compound & method & binding energy of the intact molecule [eV] & barrier to moving the hydrogen [eV] & binding energy of the split molecule [eV] & energy released on splitting [eV] \\
\hline
CH3SH on a Ge–Ge dimer of Ge(100) & Serenity (CCSD(T)-in-PBE projector embedding) & 0.912 & 0.221 & 2.63 & 1.71 \\